| crystal | symmetry | functional | remark | result |
|---|---|---|---|---|
| Te2IBr | C2/m | r2SCAN+D4 | - | total spin moment 0.00 μB/formula unit |
| Mo15Co | Pm-3m | DFT (PBEsol) | another spin order may be lower | magnetic moment 1.50 μB per formula unit |
| Zn4TeSe3 | I-42m | DFT (r2SCAN) | - | magnetic moment per formula unit 0.00 μB |
| Mn2AgSnS4 | I-42m | DFT-LDA | - | magnetic moment 0.00 μB/formula unit |
| InSbTe3 | R3m | rev-vdW-DF2 | - | magnetic moment 0.00 μB/formula unit |
| ScFePt2 | C2/m | HISS | another spin order may be lower | net magnetic moment 3.16 μB per formula unit |
| TaFe2Pt | P4/mmm | DFT-LDA | another spin order may be lower | net moment 2.58 μB/formula unit |
| MgRh2CoC | P4/mmm | DFT (r2SCAN) | other calculations of this phase find no net moment | total magnetic moment per formula unit 1.09 μB |
| Heusler Fe2MnSi | - | DFT (r2SCAN) | - | magnetic moment 0.00 μB per formula unit |
| TlCdI2Cl | Pmc21 | r2SCAN+rVV10 | - | net magnetisation per formula unit 0.00 Bohr magnetons |
| CuC4N2H4Cl2 | C2/m | r2SCAN+rVV10 | - | total spin moment 0.00 μB/formula unit |
| GdThTe6 | Pm | r2SCAN+rVV10 | the magnetic order is undecided | magnetic moment 0.00 μB/formula unit |
| CaV4O11 | C2/m | DFT (r2SCAN) | - | total spin moment per formula unit 0.00 μB |
| LuSF | Pnma | DFT (r2SCAN) | - | net moment 0.00 μB/formula unit |
| ScMgPt2 | P4/mmm | DFT (r2SCAN) | - | net moment per formula unit 0.00 μB |
| LuPtSi | P-6m2 | DFT (PBEsol) | - | total magnetic moment 0.00 μB/formula unit |
| Fe5O8 | C2/m | DFT (r2SCAN) | - | total magnetic moment 18.00 μB/formula unit |
| H4MnO2BrCl | Cm | PBE+U | another spin order may be lower | total moment μ_tot 5.00 μB per formula unit |
| Rb2SiAs2 | Ibam | r2SCAN+rVV10 | - | magnetic moment 0.00 μB per formula unit |
| Ca2VO3 | P-3m1 | r2SCAN+U+rVV10 | - | total spin moment 0.00 μB per formula unit |
| Nb6MoCo | I4/mmm | DFT (r2SCAN) | - | total magnetic moment 0.76 μB/formula unit |
| Zn2GaPN4 | I-4 | DFT (r2SCAN) | - | net moment 0.00 μB/formula unit |
| Sc2C | P-3m1 | DFT (PBEsol) | - | total magnetic moment 0.00 μB/formula unit |
| Fe3Cd | Pm-3n | v2-sregTM | another spin order may be lower | net magnetic moment 7.73 μB per formula unit |